Simulation summary

DFT-HSE06 predicts that Sr2PbO4 in Cmce has a high-frequency relative permittivity of 3.96, a lowest zone-center optical phonon frequency of -82 1/cm and a highest Γ-point phonon frequency including LO–TO splitting of 661 1/cm.
DFT-PBEsol gives ZrTa2C3 in P-3m1 (wavelength: 633, thickness: 10) a colour coordinate b* of 5, a chroma C* of 17, a solar absorptance of a flat surface of 42 %, a luminous transmittance in daylight (10 nm film) of 56 %, a width of the photon-energy interval showing hyperbolic behaviour of 0.00 eV and a variation of reflectance R with polarisation at 633 nm of 3 points.
DFT-r2SCAN gives GdAuZn2Ga in I-4m2 a ΔHf of -0.48 eV atom⁻¹.
r2SCAN + spin-orbit coupling gives holes in K2NaAlP2 in Ibam a 300 K Seebeck coefficient when doped to 1e+18 carriers per cubic centimeter of 642 μV K⁻¹, a 300 K Seebeck coefficient when doped to 1e+19 carriers per cubic centimeter of 444 μV K⁻¹, a 300 K Seebeck coefficient when doped to 1e+20 carriers per cubic centimeter of 245 μV K⁻¹ and a 300 K Seebeck coefficient when doped to 1e+21 carriers per cubic centimeter of 67 μV K⁻¹.
DFT-r2SCAN gives ScZrFe2Ge2C in Cm a DOS at the Fermi level of 0.34 per eV per atom.
DFT-r2SCAN predicts that Mn3CoSi4 in R3 has a stiffness matrix element C11 of 328 GPa, a stiffness matrix element C12 of 102 GPa, a stiffness matrix element C13 of 128 GPa, a stiffness matrix element C33 of 316 GPa, a stiffness matrix element C44 of 108 GPa and a stiffness matrix element C14 of 8.4 GPa.
r2SCAN+rVV10 predicts that InSiSe3 in P-31m (at 600 K) has a lattice thermal conductivity κL in the a direction of 2.1 W/(m·K), a lattice thermal conductivity κl in the b direction of 2.1 W/(m·K) and a lattice part of the thermal conductivity along c of 0.78 W/(m·K).
DFT-HSE06 predicts that Yb2RhIrO6 in C2/m has a theoretical Eg^dir of 2.00 eV.
r2SCAN+rVV10 predicts that Ag2GeTe3 in Cc has a shear modulus G of 12.0 GPa, an E of 32.3 GPa, a negative ratio of transverse to axial strain of 0.35, a density of 6.09 g/cm³, a bulk modulus of 32.7 GPa and a universal anisotropy index A^U of 2.6.
DFT-r2SCAN gives Y3GaAlN5 in R3m (keeping the In3GaAlN5 lattice) a frequency of the lowest Γ-point optical mode (negative values denote imaginary frequencies) of -56.28 1/cm.
r2SCAN+rVV10 predicts that AlRhCl6 in C2 has a me* of 4.40 m_e.
r2SCAN with HSE06 band edges gives the N_O defect in MgZn4O5 in P3m1 (1b site at fractional coordinates 1/3, 2/3, 0.42, optimal growth conditions for forming this defect) a midgap formation energy of 2.34 eV.
DFT-r2SCAN predicts that Sc3MgS in Pm-3m has a DOS at the Fermi level of 0.59 per eV per atom.
DFT-PBEsol predicts that Hf5Al2 in C2/m (at 6 GPa) (remark: without LO-TO splitting) has an ω_max(Γ) of 306 1/cm.
r2SCAN+rVV10 gives GeTeCl2 in Pnna a Te 5p-band center vs. VBM (occupied states) of -1.88 eV, a 3p-projected electron count per Cl site in the occupied bands of 5.3 and a Cl 3p-band center vs. VBM (occupied states) of -3.16 eV.
DFT-r2SCAN gives Mg2PtZn in Cmcm a stiffness matrix element C44 of 20.1 GPa, a stiffness matrix element C55 of 35.9 GPa and a stiffness matrix element C66 of 45.7 GPa.